Within PET-OMat-S (machine-learned potential), Cd2Mg5S4Se3 in R3m is found to have a unit cell volume (hexagonal axes, 42 atoms) of 1072 Å³ and a volume per atom of 25.53 Å³.
Hg₂Zn₃STe₄ in Cm was studied in Stillinger-Weber (force field), where its unit cell volume equals 572.3 Å³ and its number of formula units Z equals 2.